DFT results

| compound | symmetry | method | result |
|---|---|---|---|
| BiGaSb2S6 | R3m | SevenNet-l3i5+D3(BJ) (machine-learned potential) | unit cell volume (hexagonal axes, 30 atoms) 670.4 Å³ |
| Ta2V | #123 | HSE06 | unit cell volume (Z = 2) 99.02 Å³ |
| InGaAl2S6 | #164 | PBEsol | unit cell volume 196.2 Å³; number of atoms in the cell 10 |
| Mo2RhAl | Pmmm | PBEsol | unit cell volume (4 atoms) 57.99 Å³ |